MnCoNi6 (P4/mmm, no. 123) by PBE → total spin moment per formula unit 8.72 μB